Calculated properties

B2 NiAl, isolated S solute atom; r²SCAN (remark: it replaces Al; with a chemical potential of -1.14 eV for the replaced atom); ΔH_sol (elemental solute reference) 1.52 eV
C2/m HgCdO2(100) on Pmc21 AlGaN2(010) [wurtzite (10-10)]; r2SCAN+rVV10 with HSE06 band edges; valence-band edge of HgCdO2 above that of AlGaN2 -0.06 eV; conduction-band edge of HgCdO2 above that of AlGaN2 -2.60 eV
Cs2SnSb2 in Ibam; r2SCAN+rVV10; valence-band separation Ev1 − Ev2 0.20 eV
Y4MgV3O12 in P-1; r2SCAN+U; per-axis rms displacement of Y atoms from equilibrium at 0 K 0.036 Å; per-axis rms displacement of Mg atoms from equilibrium at 0 K 0.047 Å; per-axis rms displacement of V atoms from equilibrium at 0 K 0.036 Å; per-axis rms displacement of O atoms from equilibrium at 0 K 0.054 Å
RbCu2ThCl8 in P-1; r2SCAN+rVV10; magnitude of the spin contribution to the copper magnetic moment in the presence of SOC 0.33 μ_B
V(BF4)2 in C2/m; r2SCAN+U+rVV10; F_vib(50 K) 85 meV/atom; F_vib(100 K) 82 meV/atom; F_vib(200 K) 72 meV/atom; F_vib(298 K) 55 meV/atom; F_vib(600 K) -29 meV/atom; F_vib(1000 K) -193 meV/atom
SmMgGe in I4/mmm; r²SCAN (remark: 4f levels left out); calculated band gap 0.00 eV
InTaO4(010) covered by TeO3(01-12); r2SCAN+rVV10; ideal work of separation (W_sep) 1.78 J m⁻²; shortest nearest-neighbor distance across the interface 1.95 Å; interface dipole potential 2.22 eV
tantalum yttrium titanium silicon oxide glass (Y/(Ta+Y+Ti+Si) = 0.17, Ti/(Ta+Y+Ti+Si) = 0.08, Si/(Ta+Y+Ti+Si) = 0.05); r2SCAN+rVV10 (remark: a learned potential made the glass); density 6.910 g/cm³; Young modulus 95.316 GPa; mean cationic coordination number ⟨CN⟩ 5.740; avg. bond length 2.020 Å; ΔE_form -3.178 eV/atom
MgHfNi2Bi2 in I-42d; r²SCAN; mean Mg Bader volume 6.4 Å3; mean Hf Bader volume 15.6 Å3; mean Ni Bader volume 18.0 Å3; mean Bi Bader volume 30.5 Å3
TiCu2 in I4/mmm; r²SCAN; net spin moment 0.00 μB per atom
K2ZnF4 in I4/mmm, holes; HSE06+SOC; (PF/τ)_max (300 K, abs(S) ≥ 100 μV/K) 8.3 ×10¹⁰ W/(m K² s)
Nb6Mo5Al in Immm; r²SCAN; worst-axis ρ0λ 14.2 ×10⁻¹⁶ Ω m²
In12GeBi3 in P4/mmm; r²SCAN; width of the hyperbolic region 0.00 eV; absorptive part ε2 of the interband dielectric function averaged from 800 to 2500 nm 69
Sm2O2Se(01-11)/Cu3VSe4(100) heterojunction; r2SCAN+rVV10 with HSE06 band edges (remark: 4f levels left out); valence-band edge of Sm2O2Se above that of Cu3VSe4 -0.13 eV; conduction-band edge of Sm2O2Se above that of Cu3VSe4 1.15 eV
Ba2LaGeS5 in Cmc21; r2SCAN+rVV10; formation energy per atom -1.93 eV/atom
PrPd2As2 in I4/mmm; r²SCAN; electron-phonon coupling parameter λep 0.58; relative contribution of the three lowest phonon branches to λ 49 %; superconducting Tc without 4f moments 1.2 K; superconducting transition temperature from an anisotropic calculation without 4f moments 1.4 K; Tc (McMillan, no 4f moments) 1.4 K; Allen–Dynes Tc neglecting 4f magnetic moments 1.4 K
K2ThCl6 in P21/c; r2SCAN+rVV10; zz component of the K electric-field-gradient tensor in its principal axis system -0.65 ×10²¹ V/m²; electric field gradient asymmetry η at the potassium nucleus 0.10; absolute value of eQV_zz/h at the potassium nucleus 0.949 MHz; highest ν_NQR(K) 0.475 MHz; zz component of the Th electric-field-gradient tensor in its principal axis system -5.29 ×10²¹ V/m²; electric field gradient asymmetry η at the thorium nucleus 0.83
V2IrGe in P21/m, 193Ir Mössbauer parameters; r²SCAN; Ir Mössbauer isomer shift with respect to iridium metal 0.79 mm/s
Ag2In in Cmcm; r²SCAN; width of the hyperbolic region 0.00 eV; absorptive part ε2 of the interband dielectric function averaged from 800 to 2500 nm 21
Y5BS4 in C2/m; r²SCAN; bulk elastic modulus 91 GPa
amorphous Y0.7La0.3O0.91N0.39 on GaN; r2SCAN with hybrid band edges (remark: a learned potential made the glass); hole injection barrier -0.47 eV
Cu2ScGaS4 in I-4; MS0; formation energy per atom -0.90 eV/atom
Ca3Co(CN)3 in P63/m; r²SCAN; shear modulus 25.6 GPa; Young modulus 69.2 GPa; Poisson ratio 0.35; density 2.81 g/cm³; bulk modulus under hydrostatic loading 76.0 GPa; universal elastic anisotropy index 1.4
K2(HCO3)F·H2O in P21/m, electron carriers; r2SCAN+SOC; Seebeck coefficient at 600 K and a carrier concentration of 1e+18 cm⁻³ -519 μV K⁻¹; Seebeck coefficient at 600 K and a carrier concentration of 1e+19 cm⁻³ -323 μV K⁻¹; Seebeck coefficient at 600 K and a carrier concentration of 1e+20 cm⁻³ -143 μV K⁻¹
Mg2MnCr3S8 in R-3m; r²SCAN; Mn 3d projected DOS at the Fermi level (states/eV per Mn atom) 0.82; Cr 3d projected DOS at the Fermi level (states/eV per Cr atom) 0.058; S 3p projected DOS at the Fermi level (states/eV per S atom) 0.21
CaB4S7 in Pmn21, interstitial S, in the growth that favours it most; r2SCAN with HSE06 band edges; formation energy in the +2 charge state with the Fermi level at the valence band maximum 1.08 eV; formation energy in the +1 charge state with the Fermi level at the valence band maximum 1.76 eV; formation energy in the 0 charge state with the Fermi level at the valence band maximum 2.93 eV; formation energy in the -1 charge state with the Fermi level at the valence band maximum 6.76 eV; formation energy in the -2 charge state with the Fermi level at the valence band maximum 10.14 eV
Pb2PdF6 in Cmce; HSE; calculated minimum direct band gap 3.57 eV; calculated Eg^SOC 3.44 eV; calculated lowest direct energy gap with spin–orbit effects 3.44 eV
UCu5Sn in P63/mmc; r²SCAN; calculated Eg^SOC 0.00 eV
Na2TlAgCl6 in R3; r²SCAN; band gap Eg neglecting spin-orbit coupling (r2SCAN) 1.17 eV
SrCa2YS4 in P2/m; r²SCAN; formation energy per atom -2.37 eV/atom
Ba2CuScO4 in P4/mmm, hole-type charge carriers; HSE06+SOC; Seebeck coefficient at room temperature and a carrier concentration of 1e+18 cm⁻³ 611 μV K⁻¹; Seebeck coefficient at room temperature and a carrier concentration of 1e+19 cm⁻³ 418 μV K⁻¹; Seebeck coefficient at room temperature and a carrier concentration of 1e+20 cm⁻³ 259 μV K⁻¹; Seebeck coefficient at room temperature and a carrier concentration of 1e+21 cm⁻³ 172 μV K⁻¹